| Compound | Symmetry | Case | Theory | Calculated smallest direct gap [eV] |
|---|---|---|---|---|
| In4AlP4Sb | Cm | (11-20) surface, 8.4 Å film | HLE17 | 1.447 |